First-principles data

Formula & Symmetry & Method & Magnetic moment [μB/formula unit] \\
\hline
ThCoP & P63/mmc & r2SCAN & 0.00 \\
FeTe31Zr32 & #8 & r2SCAN & 0.72 \\
Ag2CuO4Rh & #10 & r2SCAN & 0.00 \\
CsCuF4 & #15 & r2SCAN+rVV10 & 0.00 \\